r2SCAN, quasi-harmonic to first order, at constant pressure, with the electrons' part, if any gives orthorhombic Ba$_{2}$In$_{2}$O$_{4}$(O$_{2}$) in Amm2 a r2SCAN isobaric heat capacity at 300 K of 218 J/(mol K). r2SCAN, quasi-harmonic to first order, at constant pressure, with the electrons' part, if any gives monoclinic La$_{2}$Ga$_{2}$Si$_{3}$ in C2/m a r2SCAN isobaric heat capacity at 300 K of 167.3 J/(mol K). r2SCAN, quasi-harmonic to first order, at constant pressure, with the electrons' part, if any gives orthorhombic Li$_{2}$Ni$_{5}$TiO$_{8}$ in Immm a r2SCAN isobaric heat capacity at 300 K of 323 J/(mol K). r2SCAN, quasi-harmonic to first order, at constant pressure, with the electrons' part, if any gives orthorhombic CaB$_{2}$C$_{14}$ in Fmm2 a r2SCAN isobaric heat capacity at 300 K of 167 J/(mol K). r2SCAN+rVV10, quasi-harmonic to first order, at constant pressure, with the electrons' part, if any gives monoclinic Cs$_{2}$GeSe$_{3}$ in C2/m a r2SCAN isobaric heat capacity at 300 K of 148.2 J/(mol K). r2SCAN, quasi-harmonic to first order, at constant pressure, with the electrons' part, if any predicts that monoclinic TiGeO$_{4}$ in P2/c has a r2SCAN isobaric heat capacity at 300 K of 107.4 J/(mol K). r2SCAN, quasi-harmonic to first order, at constant pressure, with the electrons' part, if any predicts that perovskite PrScO$_{3}$ has a r2SCAN isobaric heat capacity at 300 K of 101.5 J/(mol K). r2SCAN, quasi-harmonic to first order, at constant pressure, with the electrons' part, if any predicts that tetragonal SmPdSb$_{2}$ in P4/nmm has a r2SCAN isobaric heat capacity at 300 K of 101.6 J/(mol K). r2SCAN, quasi-harmonic to first order, at constant pressure, with the electrons' part, if any predicts that LiVRuSi in F-43m has a r2SCAN isobaric heat capacity at 300 K of 83.2 J/(mol K). r2SCAN+rVV10, quasi-harmonic to first order, at constant pressure, with the electrons' part, if any gives monoclinic Li$_{4}$ZnP$_{2}$ in Cc a r2SCAN isobaric heat capacity at 300 K of 153.3 J/(mol K). r2SCAN, quasi-harmonic to first order, at constant pressure, with the electrons' part, if any gives tetragonal Ni$_{8}$Si in I4/mmm a r2SCAN isobaric heat capacity at 300 K of 214.2 J/(mol K). r2SCAN, quasi-harmonic to first order, at constant pressure, with the electrons' part, if any gives ScSbO4 in P21/c a r2SCAN isobaric heat capacity at 300 K of 110.4 J/(mol K). r2SCAN+rVV10, quasi-harmonic to first order, at constant pressure, with the electrons' part, if any predicts that cubic Li$_{2}$CuP in F-43m has a r2SCAN isobaric heat capacity at 300 K of 88.8 J/(mol K). r2SCAN, quasi-harmonic to first order, at constant pressure, with the electrons' part, if any gives orthorhombic Be$_{2}$GeO$_{4}$ in Pnma a r2SCAN isobaric heat capacity at 300 K of 105.7 J/(mol K). r2SCAN, quasi-harmonic to first order, at constant pressure, with the electrons' part, if any predicts that Gd2CI in P63/mmc has a r2SCAN isobaric heat capacity at 300 K of 95.6 J/(mol K). r2SCAN, quasi-harmonic to first order, at constant pressure, with the electrons' part, if any gives cubic Co$_{4}$Zn$_{9}$ in I-43m a r2SCAN isobaric heat capacity at 300 K of 318 J/(mol K).